Crystal  Symmetry  Method  Result
HgZnSSe  P3m1  PET-OMAD-S (machine-learned potential)  unit cell volume 95.02 Å³; number of formula units Z 1
cubic InN  -  PET-OMAD-S (machine-learned potential)  unit cell volume (8 atoms) 124.3 Å³
RbGaC9Te2  P21/c  r2SCAN+rVV10  unit cell volume (Z = 4) 985.4 Å³
CdIn2SnAs4  I-42m  r²SCAN  unit cell volume (Z = 2) 455.0 Å³
fluorite-type ScH2  Fm-3m  r²SCAN  unit cell volume 108.0 Å³; number of atoms in the cell 12; volume per atom 9.000 Å³
DyFe6Sn6  Cmcm  PBE  unit cell volume 910.5 Å³; number of formula units Z 4
Fe2P3O10  P21/m  r2SCAN+U  unit cell volume (30 atoms) 348.6 Å³
Cm5O4(SeO3)2Cl3  C2/m  r²SCAN  unit cell volume 698.0 Å³; number of atoms in the cell 40
La5CoSn  P4/mmm  PBEsol  unit cell volume 195.5 Å³; number of atoms in the cell 7
CGe2Si5  P3m1  MS1  unit cell volume 148.1 Å³; number of atoms in the cell 8
WNb2C3  Amm2  PBEsol  unit cell volume (12 atoms) 131.6 Å³
Al4AsPSb2  Pm  PBE+D4  unit cell volume 200.6 Å³; number of formula units Z 1